First-principles data

At the DFT-r2SCAN level, CuPtAsS2 (Cmc21) shows a cell volume (Z = 4) of 350.0 Å³.
According to r2SCAN+rVV10, SbI5F6 (P-1) has a cell volume (36 atoms) of 926.6 Å³ and a volume per atom of 25.74 Å³.